Task: estimate the r²SCAN result for Zn substituting for Al in NiAl2O4 (Fd-3m) (1 in 16).
Answer: spin polarisation near the Fermi level -97.66 % and net spin moment of the cell 17 μB

Q: What does r²SCAN give for the intermetallic MnAu2Ga(110) surface (Fm-3m, cubic) (4.5 Å slab) (remark: doubtful)?
A: The spin polarisation near the Fermi level is -4.16 %.

Task: estimate the GGA-PBEsol result for MnWN2 (manganese tungsten nitride) (P6_3/mmc, hexagonal) (remark: doubtful).
Answer: spin polarisation near the Fermi level -4.77 %

Task: estimate the GGA-PBEsol result for YFe2Ge2 (yttrium iron germanide) (I4/mmm, tetragonal) ((001) biaxial strain, ε_∥ = +2.25%, ε_⊥ = 0) (remark: doubtful).
Answer: spin polarisation near the Fermi level -40.13 %, magnetocrystalline anisotropy (positive for an easy axis) -0.038 meV/atom and magnetocrystalline anisotropy per volume (positive for an easy axis) -0.372 MJ/m³

Q: What does GGA-PBEsol give for the (100) surface of CeOBiS2 (P4/nmm) (4.0 Å film)?
A: The spin polarisation near the Fermi level is 87.37 % and the largest spin moment on one atom is 0.647 μB.

Q: What does HSE12s give for Au on the Cu site (Au_Cu) (next to 4 Cr and 8 Pt) in intermetallic CrPt4Cu3 (C2/m, monoclinic) (substitution level 1/12) (remark: doubtful: the average over energy may be far from the value at the Fermi level itself, and can even change the other way)?
A: The spin polarisation near the Fermi level is 11.21 %.

Q: What does r²SCAN give for USb2 (uranium antimonide) (P4/nmm, tetragonal) (remark: not the ground state; doubtful: differences from other cells or methods may come from unequal k-meshes, smearings or other settings)?
A: The spin polarisation near the Fermi level is 41.44 %.

Task: estimate the GGA-PBEsol result for Y4NbV3Si4 (yttrium niobium vanadium silicide) (I-42m, tetragonal) (fixed Sc4NbV3Si4 cell).
Answer: spin polarisation near the Fermi level 1.84 % and largest spin moment on one atom 0.138 μB